First-principles data

| compound | space group | method | vibrational contribution to the entropy at 50 K [J/(mol K)] | vibrational contribution to the entropy at 100 K [J/(mol K)] | vibrational contribution to the entropy at 200 K [J/(mol K)] | vibrational contribution to the entropy at 298 K [J/(mol K)] | vibrational contribution to the entropy at 600 K [J/(mol K)] | vibrational contribution to the entropy at 1000 K [J/(mol K)] | observed |
|---|---|---|---|---|---|---|---|---|---|
| tetragonal SnSr4S5 | No. 79 | r2SCAN+rVV10 | 41 | 126 | 264 | 356 | 525 | 651 | - |
| rhombohedral GdBaO2 | No. 166 | DFT (r2SCAN) | 11.2 | 36.8 | 82.8 | 116.8 | 182.4 | 232.8 | - |
| tetragonal Hg2Mg | No. 139 | DFT (r2SCAN) | 39.3 | 77.7 | 125.1 | 153.9 | 205.5 | 243.6 | - |
| tetragonal SnZnP2 | No. 115 | DFT (r2SCAN) | 12.4 | 37.6 | 82.8 | 116.4 | 182.4 | 232.4 | SnZnP2 (I-42d): standard entropy 138.6 J/(mol K) |
| monoclinic AuK2PO4 | No. 11 | DFT (r2SCAN) | 29.6 | 79.2 | 155.2 | 211.2 | 328.0 | 424.0 | - |
| hexagonal Na2K4SbAs | No. 187 | r2SCAN+rVV10 | 56.8 | 150.4 | 273.6 | 350.4 | 488.0 | 589.6 | - |
| triclinic Cu3Mo2O10H2 | No. 2 | DFT (r2SCAN) | 31 | 97 | 228 | 335 | 570 | 765 | - |
| orthorhombic TaGaO4 | No. 30 | DFT (r2SCAN) | 6.0 | 24.0 | 67.8 | 106.8 | 195.0 | 267.6 | - |
| Zr2Pt2GaBi | I-42d | DFT (r2SCAN) | 24.0 | 78.6 | 163.8 | 219.6 | 321.6 | 397.8 | - |
| cubic GaRuFeTa | No. 216 | DFT (r2SCAN) | 5.6 | 29.2 | 78.0 | 113.2 | 180.0 | 230.4 | - |
| tetragonal Ag2NdGe2 | No. 139 | DFT (r2SCAN) | 30.5 | 84.0 | 158.0 | 205.5 | 291.0 | 354.5 | - |
| Cu6SnO8 | Fm-3m | DFT (r2SCAN) | 18 | 69 | 186 | 290 | 516 | 698 | - |
| AlVW2O8 | P2/c | r2SCAN+U | 8 | 36 | 114 | 188 | 362 | 506 | - |
| monoclinic Yb2LiCl5 | No. 15 | DFT (r2SCAN) | 42.4 | 113.6 | 224.0 | 297.6 | 432.8 | 534.4 | - |
| diopside (MgCaSi2O6) | - | DFT (r2SCAN) | 4 | 25 | 85 | 142 | 278 | 395 | standard entropy 142.93 J/(mol K) (diopside, 298 K) |
| tetragonal CdBeGe2As4 | No. 82 | DFT (r2SCAN) | 29.6 | 85.6 | 181.6 | 251.2 | 383.2 | 483.2 | - |
| cubic Pd3SrO4 | No. 223 | DFT (r2SCAN) | 8.8 | 40.8 | 110.4 | 169.6 | 292.8 | 391.2 | - |
| cubic AuBa2P | No. 225 | r2SCAN+rVV10 | 44.0 | 94.8 | 158.0 | 196.4 | 265.6 | 316.4 | - |
| tetragonal Sn2PtRuNb2 | No. 122 | DFT (r2SCAN) | 16.2 | 61.2 | 141.0 | 195.6 | 297.0 | 372.6 | - |
| orthorhombic NbMg2LaN4 | No. 31 | DFT (r2SCAN) | 11.2 | 36.8 | 97.6 | 151.2 | 270.4 | 367.2 | - |
| Ca2CuAlO5 | Ima2 | DFT (r2SCAN) | 5.4 | 31.5 | 101.7 | 163.8 | 298.8 | 408.6 | - |
| monoclinic Mg5CuO6 | No. 12 | DFT (r2SCAN) | 2 | 24 | 102 | 181 | 361 | 506 | - |
| trigonal Zn2Sr2O2TeS | No. 156 | DFT (r2SCAN) | 30.4 | 90.4 | 187.2 | 256.0 | 387.2 | 488.0 | - |
| orthorhombic K2IrCl5·H2O | No. 62 | DFT (r2SCAN) | 52 | 129 | 249 | 333 | 496 | 624 | - |